compound; space group; theory; result
InNi3S2Zn; R-3m; phonons alone in r²SCAN, at 300 K; mean free path of electrons at 300 K in r2SCAN 10.3 nm
MnMo2O4; R-3m; r²SCAN+U; calculated least direct gap 3.07 eV
PdPt2S6; P21/c; HSE; "calculated least direct gap 2.39 eV; density 5.57 g/cm³; energy above competing phases -1 meV/atom"
Bi2ClLuO4; P4/mmm; r²SCAN+rVV10; energy of formation -2.3 eV/atom